Simulation summary

ordered HgPbTe₀.₅Se₁.₅ (Fmm2)
functional: LDA
remark: doubtful: it includes the strain energy of another functional's geometry
energy of mixing from HgPbSe2 and HgPbTe2 in the P-4m2 structure: -2.379 meV/atom